rhombohedral ScNiZn3Bi4 in No. 160 was studied in r2SCAN+rVV10, where its density equals 8.90 g/cm³, its energy above competing phases equals 194 meV/atom, its cohesive energy equals 2.80 eV/atom and its states at Fermi level equals 0.47 per eV per atom. Within a learned potential, Si–Sb–Se glass (6 at.% Si, 23 at.% Sb and 71 at.% Se) (remark: the network and its density may be an artifact of the potential) is found to have a density of 4.678 g/cm³ and a number density of 32.851 atoms/nm³. Within DFT (LDA), orthorhombic FeAg24Sn7 in No. 44 is found to have a density of 10.49 g/cm³, an energy above competing phases of 57 meV/atom and a states at Fermi level of 0.38 per eV per atom. rhombohedral La9Al5S21 in No. 146 was studied in DFT (r2SCAN), where its density equals 4.15 g/cm³, its energy above competing phases equals -13 meV/atom and its cohesive energy equals 5.41 eV/atom. orthorhombic Ta3O7F in No. 65 was studied in DFT (r2SCAN), where its density equals 8.36 g/cm³. Within DFT (r2SCAN), monoclinic TiNb4C4 in No. 12 is found to have a density of 7.14 g/cm³, an energy above competing phases of -16 meV/atom, a cohesive energy of 7.53 eV/atom and a states at Fermi level of 0.28 per eV per atom. Al-Si-O-N glass (cation ratio Al:Si = 50:50, N/(N+O) = 0.47) was studied in r2SCAN+rVV10 (remark: a learned potential made the glass), where its density equals 3.008 g/cm³, its Young's modulus equals 185.293 GPa, its mean coordination of the cations equals 4.183, its mean bond length equals 1.779 Å and its formation energy equals -2.131 eV/atom. Within r2SCAN+rVV10, La-Zr-Al-O-N glass (cation ratio La:Zr:Al = 44:32:24, N/(N+O) = 0.27) (remark: a learned potential made the glass) is found to have a density of 5.403 g/cm³, a Young's modulus of 98.111 GPa, a mean coordination of the cations of 5.684, a mean bond length of 2.261 Å and a formation energy of -3.008 eV/atom. TiS2 in I-42d was studied in DFT (r2SCAN), where its density equals 2.399 g/cm³, its mean distance to the nearest neighbour equals 2.271 Å, its lattice constant a equals 5.551 Å, its lattice constant c equals 10.06 Å and its mean distance from Ti to its 4 nearest neighbours equals 2.271 Å. As measured, TiS2 (C6, P-3m1) has a density of 3.27 g/cm³. Ga–Ge–Si–Te glass (7 at.% Ga, 8 at.% Ge, 10 at.% Si and 75 at.% Te) was studied in a learned potential, where its density equals 5.091 g/cm³, its number density equals 28.079 atoms/nm³ and its mean coordination equals 2.638. Within DFT (r2SCAN), MgAuSb in F-43m is found to have a density of 8.376 g/cm³, a mean distance to the nearest neighbour of 2.806 Å, a lattice constant a of 6.479 Å and a mean distance from the Au site to its 8 nearest neighbours of 2.806 Å. Within r2SCAN+rVV10, InAlWZnOx glass (In:Al:W:Zn = 54:25:12:9) (remark: a learned potential made the glass) is found to have a density of 6.05 g/cm³. orthorhombic GaCrF5 in No. 71 was studied in r2SCAN+U, where its density equals 4.00 g/cm³. Within DFT (r2SCAN), tetragonal Fe4Co4C in No. 139 is found to have a density of 7.87 g/cm³, an energy above competing phases of 242 meV/atom, a cohesive energy of 4.97 eV/atom and a states at Fermi level of 0.74 per eV per atom. rhombohedral BiCu31O48 in No. 146 was studied in r2SCAN+U, where its density equals 6.37 g/cm³, its energy above competing phases equals 179 meV/atom and its states at Fermi level equals 0.17 per eV per atom. Within r2SCAN+rVV10, Hf3N in P6322 is found to have a density of 13.25 g/cm³, an energy above competing phases of -20 meV/atom, a cohesive energy of 7.31 eV/atom and a states at Fermi level of 0.24 per eV per atom. Within r2SCAN+U, orthorhombic SrY2NiO5 in No. 62 is found to have a density of 5.63 g/cm³ and an energy above competing phases of 37 meV/atom. tetragonal LaAg2GaS4 in No. 82 was studied in hybrid DFT (HSE06), where its density equals 4.508 g/cm³, its mean distance to the nearest neighbour equals 2.424 Å, its lattice constant a equals 5.835 Å, its lattice constant c equals 11.96 Å and its mean distance from the La site to its 4 nearest neighbours equals 2.757 Å. Within DFT (r2SCAN), Sr3Ga3Ge2TaO14 in P321 is found to have a density of 5.42 g/cm³, an energy above competing phases of -19 meV/atom and a cohesive energy of 5.58 eV/atom. amorphous Fe55Co34Ta11 was studied in DFT (r2SCAN) (remark: a learned potential made the glass; some cells are partly ordered), where its density equals 9.54 g/cm³. LiTiVO4 in Cmcm was studied in DFT (r2SCAN), where its density equals 3.78 g/cm³, its energy above competing phases equals 91 meV/atom and its cohesive energy equals 6.00 eV/atom. Ni16O15(OH)2 in P-3m1 was studied in r2SCAN+U+rVV10, where its density equals 6.52 g/cm³ and its energy above competing phases equals 6 meV/atom. As–Te–Se glass (26 at.% As, 33 at.% Te and 41 at.% Se) was studied in r2SCAN+rVV10 (remark: a learned potential made the glass), where its density equals 4.91 g/cm³. orthorhombic Mn4IrGa in No. 38 was studied in DFT (r2SCAN), where its density equals 9.50 g/cm³, its energy above competing phases equals 5 meV/atom, its cohesive energy equals 4.13 eV/atom and its states at Fermi level equals 0.55 per eV per atom.